Computed values

compound, theory, magnetic moment [μB/atom]
anti-post-perovskite NPV3, r2SCAN+rVV10, 0.00